First-principles data

monoclinic Ag₅In₂F₁₂ [C2/m, monoclinic] by r2SCAN -> distance to the convex hull 57 meV atom⁻¹, cohesive energy of the solid 3.41 eV/atom, density 6.27 g/cc
monoclinic RbScTi₂O₆ [C2/c, monoclinic] by r2SCAN -> distance to the convex hull 123 meV atom⁻¹, cohesive energy of the solid 6.29 eV/atom, density 3.23 g/cc
K3Ag3Nb2S8 [C2/c] by r2SCAN+rVV10 -> distance to the convex hull 0.0 meV atom⁻¹, cohesive energy of the solid 4.16 eV/atom, density 3.42 g/cc
monoclinic BaHfWN₄ [P2₁/m, monoclinic] by r2SCAN -> distance to the convex hull 72 meV atom⁻¹, cohesive energy of the solid 6.22 eV/atom, density 7.81 g/cc, formation enthalpy with spin-orbit coupling -1.137 eV/atom
monoclinic Rb₂MoI₂Br₄ [C2/m, monoclinic] by r2SCAN+U+rVV10 -> distance to the convex hull 74 meV atom⁻¹, density 4.43 g/cc, formation enthalpy with spin-orbit coupling -1.181 eV/atom
orthorhombic Li₂CuO₂ [Immm, orthorhombic] by r2SCAN+U -> distance to the convex hull 0.0 meV atom⁻¹, density 3.74 g/cc; vs experimental value: density = 3.68 g/cm³ (single crystal, X-ray diffraction)
monoclinic CsAgZrS₃ [P2₁/m, monoclinic] by r2SCAN+rVV10 -> distance to the convex hull 0.0 meV atom⁻¹, cohesive energy of the solid 4.61 eV/atom, density 4.62 g/cc
monoclinic Ca₂N₂I [C2/c, monoclinic] by r2SCAN -> distance to the convex hull 23 meV atom⁻¹, cohesive energy of the solid 4.10 eV/atom, density 3.87 g/cc, formation enthalpy with spin-orbit coupling -1.094 eV/atom
monoclinic K₂CeYS₄ [P2/m, monoclinic] by r2SCAN+rVV10 -> distance to the convex hull 7 meV atom⁻¹, cohesive energy of the solid 5.02 eV/atom, density 3.38 g/cc
cubic Na₃AsS₃ [P2₁3, cubic] by r2SCAN -> distance to the convex hull 0.0 meV atom⁻¹, cohesive energy of the solid 3.16 eV/atom, density 2.57 g/cc; vs experimental value: density = 2.47 g/cm³
Sr4Sb2S [Cmce] by r2SCAN+rVV10 -> distance to the convex hull 78 meV atom⁻¹, cohesive energy of the solid 3.88 eV/atom, density 4.08 g/cc, formation enthalpy with spin-orbit coupling -1.531 eV/atom
monoclinic ordered BeSiAs₁.₅P₀.₅ [C2, monoclinic] by r2SCAN -> distance to the convex hull 4 meV atom⁻¹, cohesive energy of the solid 3.95 eV/atom, density 3.73 g/cc
tetragonal Cs₂PaI₂Cl₄ [I4/mmm, tetragonal] by r2SCAN+rVV10 -> distance to the convex hull 19 meV atom⁻¹, cohesive energy of the solid 3.95 eV/atom, density 4.35 g/cc, formation enthalpy with spin-orbit coupling -2.103 eV/atom
monoclinic CdGeAsP [Cc, monoclinic] by r2SCAN -> distance to the convex hull 3 meV atom⁻¹, cohesive energy of the solid 2.96 eV/atom, density 5.07 g/cc
FeInO3 [Pnma] by r2SCAN+U -> distance to the convex hull 59 meV atom⁻¹, density 6.69 g/cc
RbCo2ScCl8 [C2/m] by r2SCAN+U+rVV10 -> distance to the convex hull 81 meV atom⁻¹, density 2.74 g/cc